Simulation summary

CsYMgI6 (P312) / r2SCAN+rVV10 shifted to the HSE06 gap / ordinary refractive index at 589 nm: 1.94 / refractive index along the c axis at 589 nm: 1.91
BaAg4Te3 (P4/mmm) / r2SCAN+rVV10 shifted to the HSE06 gap / ordinary refractive index at 589 nm: 3.44 / refractive index along the c axis at 589 nm: 4.81
Sr2NbMoO6 (P21/c) / r2SCAN+U shifted to the HSE06 gap / refractive index at 589 nm for light polarized along b: 2.77 / n (E ∥ a, λ = 589 nm): 2.78 / RI (λ = 589 nm, ⊥ ab plane): 2.87
CaMg2RuH8 (P-3m1) / r2SCAN shifted to the HSE06 gap / ordinary refractive index at 589 nm: 2.13 / refractive index along the c axis at 589 nm: 2.11